Computed values

* MgMn2C (space group P63/mmc, #194): DFT-r2SCAN number of electrons in occupied 3d states per Mn atom 5.7, centroid of the occupied Mn 3d PDOS (EF = 0) -2.72 eV, number of electrons in occupied 2p states per C atom 3.5, centroid of the occupied C 2p PDOS (EF = 0) -5.11 eV
* BaSrLa2Ir (space group P4/mmm): DFT-r2SCAN number of electrons in occupied 5p states per Ba atom 5.9, centroid of the occupied Ba 5p PDOS (EF = 0) -14.54 eV, number of electrons in occupied 5d states per La atom 2.3, centroid of the occupied La 5d PDOS (EF = 0) -1.56 eV, number of electrons in occupied 4f states per La atom 0.2, centroid of the occupied La 4f PDOS (EF = 0) -1.90 eV
* Ru2ZrGa (space group Fm-3m, #225): DFT-r2SCAN number of electrons in occupied 4d states per Ru atom 7.4, centroid of the occupied Ru 4d PDOS (EF = 0) -1.89 eV, number of electrons in occupied 4d states per Zr atom 2.9, centroid of the occupied Zr 4d PDOS (EF = 0) -2.43 eV, number of electrons in occupied 4s states per Ga atom 1.1, centroid of the occupied Ga 4s PDOS (EF = 0) -6.85 eV
* Ta3W5 (space group P4/mmm, #123): DFT-r2SCAN number of electrons in occupied 5d states per Ta atom 4.0, centroid of the occupied Ta 5d PDOS (EF = 0) -2.29 eV, number of electrons in occupied 5d states per W atom 5.0, centroid of the occupied W 5d PDOS (EF = 0) -2.35 eV